{"compound": "Bi2 O10 Se3", "space_group": "#15", "system": "positive charge carriers (holes)", "method": "HSE06 + SOC", "highest power factor over relaxation time (300 K) [×10¹⁰ W/(m K² s)]": 6.1, "highest power factor over relaxation time (600 K) [×10¹⁰ W/(m K² s)]": 6.9, "highest power factor over relaxation time (900 K) [×10¹⁰ W/(m K² s)]": 7.4}
{"compound": "barium metatitanate", "space_group": "#11", "system": "CB electrons", "method": "r2SCAN + SOC", "highest power factor over relaxation time (300 K) [×10¹⁰ W/(m K² s)]": 10, "highest power factor over relaxation time (600 K) [×10¹⁰ W/(m K² s)]": 15, "highest power factor over relaxation time (900 K) [×10¹⁰ W/(m K² s)]": 18}
{"compound": "Ba4 Nb2 O12 Te1", "space_group": "#160", "system": "CB electrons", "method": "r2SCAN + SOC", "highest power factor over relaxation time (300 K) [×10¹⁰ W/(m K² s)]": 22, "highest power factor over relaxation time (600 K) [×10¹⁰ W/(m K² s)]": 34, "highest power factor over relaxation time (900 K) [×10¹⁰ W/(m K² s)]": 40}
{"compound": "As3 Ge2 Mg2 P1", "space_group": "#5", "system": "CB electrons", "method": "HSE06 + SOC", "highest power factor over relaxation time (300 K) [×10¹⁰ W/(m K² s)]": 23, "highest power factor over relaxation time (600 K) [×10¹⁰ W/(m K² s)]": 66, "highest power factor over relaxation time (900 K) [×10¹⁰ W/(m K² s)]": 100}
{"compound": "Cu2 S2 Se2 Sn1 Zn1", "space_group": "#42", "system": "positive charge carriers (holes)", "method": "r2SCAN + SOC", "remark": "The undoped crystal's own electrons and holes change the coefficient by 10 μV/K or more up to 10¹⁸ per cm³ at 300 K, up to 10¹⁹ at 600 K and up to 10²⁰ at 900 K, and the second set's often at heavier doping and lower temperature too. Those values, of which some even have their sign reversed, hang on the gap, and on giving electrons and holes the same relaxation time. r2SCAN usually makes a gap too narrow. HSE06 gives these bands a gap of 0.82 eV", "highest power factor over relaxation time (with a coefficient of at least 100 microvolt per K, 300 K) [×10¹⁰ W/(m K² s)]": 12}
{"compound": "Mg4 S1 Te3", "space_group": "#25", "system": "CB electrons", "method": "HSE06 + SOC", "highest power factor over relaxation time (with a coefficient of at least 100 microvolt per K, 600 K) [×10¹⁰ W/(m K² s)]": 5.6, "highest power factor over relaxation time (with a coefficient of at least 100 microvolt per K, 900 K) [×10¹⁰ W/(m K² s)]": 11}
{"compound": "half-Heusler HoPtBi", "system": "CB electrons", "method": "HSE", "highest power factor over relaxation time (300 K) [×10¹⁰ W/(m K² s)]": 2.6, "highest power factor over relaxation time (600 K) [×10¹⁰ W/(m K² s)]": 12, "highest power factor over relaxation time (900 K) [×10¹⁰ W/(m K² s)]": 35}
{"compound": "Cl1 In1 O3 Te1", "space_group": "#14", "system": "CB electrons", "method": "r2SCAN + SOC", "highest power factor over relaxation time (300 K) [×10¹⁰ W/(m K² s)]": 13, "highest power factor over relaxation time (600 K) [×10¹⁰ W/(m K² s)]": 30, "highest power factor over relaxation time (900 K) [×10¹⁰ W/(m K² s)]": 41}
{"compound": "Ag2 Hg1 S4 Si1", "space_group": "#31", "system": "positive charge carriers (holes)", "method": "HSE06 + SOC", "highest power factor over relaxation time (300 K) [×10¹⁰ W/(m K² s)]": 6.1, "highest power factor over relaxation time (600 K) [×10¹⁰ W/(m K² s)]": 17, "highest power factor over relaxation time (900 K) [×10¹⁰ W/(m K² s)]": 27}
{"compound": "O8 P2 Pb1 Ti1", "space_group": "#15", "system": "CB electrons", "method": "HSE06 + SOC", "highest power factor over relaxation time (300 K) [×10¹⁰ W/(m K² s)]": 12, "highest power factor over relaxation time (600 K) [×10¹⁰ W/(m K² s)]": 16, "highest power factor over relaxation time (900 K) [×10¹⁰ W/(m K² s)]": 16}
{"compound": "Ca1 Se1 Sr1 Te1", "space_group": "#160", "system": "positive charge carriers (holes)", "method": "HSE06 + SOC", "highest power factor over relaxation time (with a coefficient of at least 100 microvolt per K, 300 K) [×10¹⁰ W/(m K² s)]": 2.6, "highest power factor over relaxation time (with a coefficient of at least 100 microvolt per K, 600 K) [×10¹⁰ W/(m K² s)]": 11}
{"compound": "rock-salt SnTe", "space_group": "Fm-3m", "system": "electrons", "method": "HSE06 + SOC", "highest power factor over relaxation time (with a coefficient of at least 100 microvolt per K, 300 K) [×10¹⁰ W/(m K² s)]": 15}